We ran DFT (r2SCAN) on MgPd<sub>5</sub>Sb (space group P4/mmm, tetragonal) and found that its field gradient Vzz (Mg) is -0.08 ×10²¹ V/m², its field gradient's asymmetry (Mg) is 0.00, its quadrupole coupling size (Mg) is 0.400 MHz, its highest NQR line (Mg) is 0.120 MHz, its field gradient Vzz (Sb) is -3.76 ×10²¹ V/m² and its field gradient's asymmetry (Sb) is 0.00. We ran DFT (r2SCAN) on ZrFeZn2 (space group Cmcm) and found that its field gradient Vzz (Zr) is 1.28 ×10²¹ V/m², its field gradient's asymmetry (Zr) is 0.85, its quadrupole coupling size (Zr) is 5.45 MHz, its highest NQR line (Zr) is 1.48 MHz, its field gradient Vzz (Fe) is 3.41 ×10²¹ V/m² and its field gradient's asymmetry (Fe) is 0.74. When NiO<sub>8</sub>RuSr<sub>4</sub> (space group Cmmm, orthorhombic) is calculated with r²SCAN+U, the field gradient Vzz (Ni) is 3.66 ×10²¹ V/m², the field gradient's asymmetry (Ni) is 0.00, the quadrupole coupling size (Ni) is 14.3 MHz, the highest NQR line (Ni) is 7.16 MHz, the field gradient Vzz (Ru) is 0.38 ×10²¹ V/m² and the field gradient's asymmetry (Ru) is 0.35. We ran DFT (r2SCAN) on CaO<sub>6</sub>OsTl<sub>2</sub> (space group C2/m, monoclinic) and found that its field gradient Vzz (Tl) is -1.54 ×10²¹ V/m², its field gradient's asymmetry (Tl) is 0.25, its field gradient Vzz (Ca) is 0.174 ×10²¹ V/m², its field gradient's asymmetry (Ca) is 0.43, its quadrupole coupling size (Ca) is 0.172 MHz and its highest NQR line (Ca) is 0.036 MHz. We ran DFT (r2SCAN) on BaCuZn<sub>3</sub> (space group Cmcm, orthorhombic) and found that its field gradient Vzz (Ba) is -12.5 ×10²¹ V/m², its field gradient's asymmetry (Ba) is 0.21, its quadrupole coupling size (Ba) is 71.4 MHz, its highest NQR line (Ba) is 36.0 MHz, its field gradient Vzz (Cu) is -3.65 ×10²¹ V/m² and its field gradient's asymmetry (Cu) is 0.02. We ran r²SCAN+rVV10 on HfSe<sub>6</sub>Ti<sub>2</sub> (space group P-31m, trigonal) and found that its field gradient Vzz (Hf) is -7.05 ×10²¹ V/m², its field gradient's asymmetry (Hf) is 0.00, its quadrupole coupling size (Hf) is 575 MHz, its highest NQR line (Hf) is 123 MHz, its field gradient Vzz (Ti) is -1.92 ×10²¹ V/m² and its field gradient's asymmetry (Ti) is 0.00. We ran DFT (r2SCAN) on MgRh2Ga2 (space group P4/mbm) and found that its field gradient Vzz (Ga) is -5.28 ×10²¹ V/m², its field gradient's asymmetry (Ga) is 0.19, its quadrupole coupling size (Ga) is 21.9 MHz and its highest NQR line (Ga) is 11.0 MHz. When MoSnW (space group I4/mmm, tetragonal) is calculated with DFT (r2SCAN), the field gradient Vzz (W) is 8.85 ×10²¹ V/m², the field gradient's asymmetry (W) is 0.00, the field gradient Vzz (Mo) is -1.43 ×10²¹ V/m², the field gradient's asymmetry (Mo) is 0.00, the quadrupole coupling size (Mo) is 0.763 MHz and the highest NQR line (Mo) is 0.229 MHz.